{"formula": "Sc6GeTe5", "sg": "C2/m, no. 12", "xc": "r2SCAN+rVV10, for the best-conducting or the mean polarisation", "remark": "above a zero of ε1 at 1.26 eV that is too damped to count", "energy of the first plasmon for the polarisation of highest conductivity or averaged over polarisations [eV]": 16.62}